With GGA-PBE, we obtain for CaCu3Pt4O12 (calcium copper platinum oxide) (space group #204) a volume of the unit cell of 438.8 Å³, a number of atoms in the cell of 40 and a volume per atom of 10.97 Å³. Calculations on KNdMnWO6 (space group P21) with r2SCAN+U yield a volume of the unit cell (20 atoms) of 258.2 Å³ and a volume per atom of 12.91 Å³. With r²SCAN, we obtain for rutile-type IrO2 a volume of the unit cell (6 atoms) of 63.66 Å³. With r²SCAN, we obtain for PbZr3C2Ge2 (space group #35) a volume of the unit cell (Z = 2) of 356.0 Å³. Calculations on RbNiO2 (rubidium nickel oxide) (space group #122) with r2SCAN+U yield a volume of the unit cell (16 atoms) of 256.5 Å³. Calculations on Bi3WO7 (bismuth tungsten oxide) (space group #5) with r2SCAN+U yield a volume of the unit cell of 653.4 Å³ and a number of atoms in the cell of 44. Calculations on GaAl2F9 (gallium aluminum fluoride) (space group #123) with SevenNet-l3i5 (machine-learned potential) yield a volume of the unit cell of 151.9 Å³, a number of atoms in the cell of 12 and a volume per atom of 12.66 Å³. Calculations on the W-Pd-Ni compound WPd2Ni2 (space group #12) with MACE-MPA-0 (machine-learned potential) yield a volume of the unit cell of 136.1 Å³ and a number of formula units Z of 2. Calculations on stannite-type Ag2ZnSnS4 with GGA-PBEsol yield a volume of the unit cell of 354.7 Å³, a number of atoms in the cell of 16 and a volume per atom of 22.17 Å³. With DFT-LDA, we obtain for GaAlN2 (gallium aluminum nitride) (space group #31) a volume of the unit cell of 85.50 Å³ and a number of formula units Z of 2. Calculations on K2PtTe (space group Cmcm) with r²SCAN yield a volume of the unit cell of 493.6 Å³ and a number of atoms in the cell of 16. With r²SCAN, we obtain for TaReSi (tantalum rhenium silicide) (space group #189) a volume of the unit cell (Z = 3) of 132.7 Å³ and a volume per atom of 14.74 Å³.